- Sc3Ge2S in Immm: r2SCAN energy above the convex hull 81 meV/atom, cohesive energy of the solid 5.05 eV per atom, DOS(EF) 0.42 per eV per atom, unenhanced Sommerfeld coefficient γ 5.94 mJ/(mol K²), density ρ 4.35 g/cm³
- ZrPtZnIn in F4̄3m: r2SCAN energy above the convex hull 95 meV/atom, cohesive energy of the solid 4.44 eV per atom, DOS(EF) 0.36 per eV per atom, unenhanced Sommerfeld coefficient γ 3.40 mJ/(mol K²), density ρ 10.83 g/cm³, E_form (SOC) -0.616 eV per atom